DFT results

DFT (r2SCAN) run on Y2Ti2Cu2O in I4/mmm finished: mass that the first step takes up as Mg = 3.9 %